First-principles data

Crystal	Functional	Remark	Result
body-centered cubic Ta(110)/rhombohedral MoS₂(0001) stack	r2SCAN+rVV10	this method failed a lab check: work of separation	work of separation 1.87 J/m²
monoclinic SrGeO₃(101̄)/trigonal CaMg₂As₂(0001) stack	r2SCAN+rVV10	-	work of separation 0.918 J/m²; shortest distance across 1.94 Å; interface dipole 0.412 eV
hexagonal Cr₂AlC(0001)/cubic PbSe(111) stack	r2SCAN+rVV10	this method failed a lab check: work of separation	work of separation 2.52 J/m²
TiN(001) on Ti-ended TiB2(0001) (aluminium diboride structure)	r2SCAN+rVV10	-	work of separation 3.15 J/m²; work of adhesion (at most twice the metal's surface energy) 3.15 J/m²; contact angle 40 degrees; spacing 2.04 Å
Fd-3m HfW2(100) on Cm AlGa3N4(010) [wurtzite (11-20)]	r2SCAN+rVV10	this method failed a lab check: work of separation	work of separation 3.63 J/m²
tetragonal AlInP₂(112) [zincblende (110)]/α-SrTa₂O₆(100) stack	r2SCAN+rVV10	-	work of separation 1.23 J/m²; shortest distance across 1.85 Å; interface dipole 1.99 eV
Cm InGa3N4(010) [wurtzite (11-20)] on Pm-3m SrTiO3(100)	r2SCAN+rVV10	-	work of separation 2.48 J/m²; shortest distance across 1.95 Å; interface dipole 0.245 eV
Fm-3m Al(111) on P-3m1 HfS2(0001)	r2SCAN+rVV10	this method failed a lab check: work of separation	work of separation 0.514 J/m²
B1 TbTe(100)/hexagonal CrSb(101̄1) stack	r2SCAN+rVV10	-	work of separation 1.65 J/m²; shortest distance across 3.05 Å; contact potential -1.36 eV
orthorhombic Cu₂SnTe₃(010)/orthorhombic Ru₂Si(010) stack	r2SCAN+rVV10	-	work of separation 1.86 J/m²; shortest distance across 2.42 Å; contact potential -0.414 eV
hexagonal Co(0001)/orthorhombic P(010) stack	r2SCAN+rVV10	this method failed a lab check: work of separation	work of separation 2.01 J/m²
rhombohedral Ni₃C(101̄4)/trigonal Ni₂In₃(011̄1) stack	r2SCAN+rVV10	-	work of separation 3.18 J/m²; shortest distance across 2.31 Å; contact potential 0.09 eV
cubic V₃Sn(100)/hexagonal Hf(101̄0) stack	r2SCAN+rVV10	-	work of separation 4.22 J/m²; shortest distance across 2.61 Å; contact potential -0.291 eV
Fm-3m KBr(100) on Pm-3m BaSnO3(100)	r2SCAN+rVV10	-	work of separation 0.430 J/m²; shortest distance across 2.79 Å; interface dipole -0.714 eV
P6/mmm BaAg5(11-21) on Pnna SnWO4(010)	r2SCAN+rVV10	this method failed a lab check: work of separation	work of separation 1.20 J/m²
hexagonal InGaO₃(101̄0)/trigonal BiPO₄(0001) stack	r2SCAN+rVV10	-	work of separation 0.97 J/m²; shortest distance across 1.84 Å; interface dipole -1.43 eV
cubic LuRh₂(111)/cubic Laves phase YRh₂(111) stack	r2SCAN+rVV10	-	work of separation 4.74 J/m²; shortest distance across 2.64 Å; contact potential 1.58 eV
cubic BaF₂(111)/high-temperature BaSiO₃(001) stack	r2SCAN+rVV10	-	work of separation 0.476 J/m²; shortest distance across 2.60 Å; interface dipole 0.534 eV
rhombohedral Ga₃PO₇(112̄0)/orthorhombic CsS(010) stack	r2SCAN+rVV10	-	work of separation 1.01 J/m²; shortest distance across 2.21 Å; interface dipole 0.75 eV
tetragonal MoSi₂(101)/rhombohedral NaNO₃(0001) stack	r2SCAN+rVV10	this method failed a lab check: work of separation	work of separation 1.43 J/m²
cubic ScAl₃(110)/hexagonal YCuO₂(112̄2) stack, lattice match 2	r2SCAN+rVV10	this method failed a lab check: work of separation	work of separation 2.02 J/m²
R-3m KLaS2(0001) on R-3c Ga2O3(0001)	r2SCAN+rVV10	-	work of separation 0.67 J/m²; shortest distance across 2.38 Å; interface dipole -2.74 eV
Pnma Ir2Si(001) on Fm-3m ScSb(100)	r2SCAN+rVV10	-	work of separation 2.33 J/m²; shortest distance across 2.58 Å; contact potential 0.98 eV
cubic KMgF₃(100)/hexagonal CuAlO₂(101̄0) stack	r2SCAN+rVV10	-	work of separation 0.673 J/m²; shortest distance across 1.92 Å; interface dipole -1.33 eV
palmierite-type Ba₃V₂O₈(0001)/rhombohedral Ba₃Nb₂O₈(0001) stack	r2SCAN+rVV10	-	work of separation 1.48 J/m²; shortest distance across 2.73 Å; interface dipole 0.101 eV
A15 Nb₃Au(100)/tetragonal FePt(001) stack	r2SCAN+rVV10	-	work of separation 4.76 J/m²; shortest distance across 2.69 Å; contact potential -0.780 eV
cubic Ir(111)/tetragonal NiF₂(101) stack	r2SCAN+rVV10	this method failed a lab check: work of separation	work of separation 1.23 J/m²
P-3m1 MgI2(0001) on R-3m RbHoSe2(0001)	r2SCAN+rVV10	-	work of separation 0.158 J/m²; shortest distance across 3.87 Å; interface dipole 0.811 eV
Fm-3m SrSe(100) on P213 RuSi(100)	r2SCAN+rVV10	-	work of separation 1.02 J/m²; shortest distance across 2.68 Å; interface dipole -1.24 eV
monoclinic TaSb₂(001)/hexagonal Ti(0001) stack, lattice match 4	r2SCAN+rVV10	-	work of separation 3.92 J/m²; shortest distance across 2.60 Å; contact potential -0.860 eV
P4/nmm HfSiS(001) on Pm-3m ZrRh3(100)	r2SCAN+rVV10	-	work of separation 2.24 J/m²; shortest distance across 2.22 Å; contact potential -0.0227 eV
polar orthorhombic hafnia-type ZrO₂(210) covered by Au(001)	r2SCAN+rVV10	this method failed a lab check: a work of adhesion's change between two substrates	work of separation 0.91 J/m²; work of adhesion (at most twice the metal's surface energy) 0.91 J/m²; contact angle 110 degrees